First-principles data

We ran r2SCAN+rVV10 on GeSe2 (P-3m1) and found that its volume of the unit cell is 69.00 Å³ and its number of formula units Z is 1.
When Ni3Sn4 (C2/m) is calculated with PET-OMat-S (machine-learned potential), the unit cell volume is 254.9 Å³ and the number of formula units Z is 2.
When tetragonal CsO2 is calculated with r2SCAN+SOC, the volume of the conventional unit cell (Z = 2) is 137.9 Å³.
When Cu3Ti-type Cu3Sn is calculated with DFT-PBEsol, the cell volume is 110.9 Å³ and the number of atoms in the cell is 8.
We ran DFT-r2SCAN on PtIr (Pmmn) and found that its conventional cell volume (4 atoms) is 58.95 Å³.
We ran r2SCAN+rVV10 on Li2BeSe2 (P-4m2) and found that its volume of the conventional unit cell (5 atoms) is 80.55 Å³.
When HfTi3CN (Amm2) is calculated with DFT-HSE06, the cell volume is 159.6 Å³ and the number of atoms in the cell is 12.
We ran DFT-PBE on ZnCl2 (P42/mnm) and found that its cell volume is 136.0 Å³ and its number of atoms in the cell is 6.